First-principles data

TiV4W (F-43m) | PBEsol+DMFT | Sommerfeld coefficient: 35.664 mJ/(mol K²)
Hf4Ir5Zn (P4/mmm) | r2SCAN | energy above the hull (EAH): 66 meV/atom | E_coh: 7.14 eV atom⁻¹ | DOS at EF: 0.52 per eV per atom | γ_bare: 12.3 mJ/(mol K²) | mass density: 17.29 g/cc | formation enthalpy with spin-orbit coupling: -0.884 eV atom⁻¹
amorphous Sb27Ge5Se68 | r²SCAN+rVV10 (remark: a learned potential made the glass) | vibrational entropy at 300 K: 5.30 k_B per atom | energy of zero-point motion: 23.1 meV/atom
ScFeGe (P-62m), double counting: fixed, bands: r2scan, kelvin: 600 | r²SCAN+DMFT at 600 K with a fixed double counting | DMFT magnetic-ion character of the band-edge states (lesser of the two edge values, 0 if there is no gap or a broad band defines it): 0.00 % | electronic heat capacity coefficient by DMFT: 25.8 mJ/(mol K²)
WMo2O8 (P-3m1), +3% (001) biaxial strain, out-of-plane dimension fixed | PBEsol+DMFT | Sommerfeld coefficient: 11.47 mJ/(mol K²)
glassy SiC1.632 (2.324 g/cc) | r²SCAN+rVV10 (remark: a learned potential made the glass) | vibrational entropy at 300 K: 1.29 k_B per atom | energy of zero-point motion: 110 meV/atom
BaPdAs2 (Cmcm) | r2SCAN | energy above the hull (EAH): 0.0 meV/atom | E_coh: 3.89 eV atom⁻¹ | DOS at EF: 0.30 per eV per atom | γ_bare: 2.80 mJ/(mol K²) | mass density: 6.92 g/cc
BaAu9Bi2 (R-3m) | r2SCAN | energy above the hull (EAH): 11 meV/atom | E_coh: 3.36 eV atom⁻¹ | DOS at EF: 0.34 per eV per atom | γ_bare: 9.5 mJ/(mol K²) | mass density: 14.74 g/cc | formation enthalpy with spin-orbit coupling: -0.223 eV atom⁻¹
ScTiPdPt (F-43m) | r2SCAN | energy above the hull (EAH): 106 meV/atom | E_coh: 5.50 eV atom⁻¹ | DOS at EF: 1.00 per eV per atom | γ_bare: 9.44 mJ/(mol K²) | mass density: 9.80 g/cc | formation enthalpy with spin-orbit coupling: -0.868 eV atom⁻¹
TiV2Ir (P4_2/mmc) | r2SCAN | energy above the hull (EAH): 43 meV/atom | E_coh: 5.86 eV atom⁻¹ | DOS at EF: 0.63 per eV per atom | γ_bare: 5.92 mJ/(mol K²) | mass density: 10.06 g/cc | formation enthalpy with spin-orbit coupling: -0.580 eV atom⁻¹
Ni4V4SbTe7 (Pm), double counting: fixed, bands: pbesol, kelvin: 600 | PBEsol+DMFT at 600 K with a fixed double counting | DMFT magnetic-ion character of the band-edge states (lesser of the two edge values, 0 if there is no gap or a broad band defines it): 0.00 % | electronic heat capacity coefficient by DMFT: 56 mJ/(mol K²)
Nb2Ni4Al3Ge3 (I4/mmm) | PBEsol+DMFT | Sommerfeld coefficient: 6.16 mJ/(mol K²)
Ga2AlVO6 (C2/c) | r²SCAN+U | CV,m at 50 K: 14 J/(mol K) | CV,m at 100 K: 54 J/(mol K) | CV,m at 200 K: 129 J/(mol K) | CV,m at 298 K: 175 J/(mol K) | CV,m at 600 K: 226 J/(mol K) | CV,m at 1000 K: 240 J/(mol K)
Zr3SiO8 (I-42m) | r²SCAN, harmonic | upper bound over lower bound of the lowest forbidden phonon frequency range (DFT-r2SCAN, 1 if there is none): 1.03 | zero-point vibrational energy (ZPVE) from the r2SCAN meta-GGA: 78.6 meV/atom | S_vib(298 K, r2SCAN): 191 J/(mol K)
Sc2AgSn (P4/mmm) | r2SCAN | energy above the hull (EAH): 86 meV/atom | E_coh: 4.04 eV atom⁻¹ | DOS at EF: 0.67 per eV per atom | γ_bare: 6.28 mJ/(mol K²) | mass density: 6.18 g/cc | formation enthalpy with spin-orbit coupling: -0.492 eV atom⁻¹
Zr5Al3N (P6_3/mcm) | r2SCAN | CV,m at 50 K: 44.1 J/(mol K) | CV,m at 100 K: 112.5 J/(mol K) | CV,m at 200 K: 178.2 J/(mol K) | CV,m at 298 K: 200.7 J/(mol K) | CV,m at 600 K: 217.8 J/(mol K) | CV,m at 1000 K: 222.3 J/(mol K)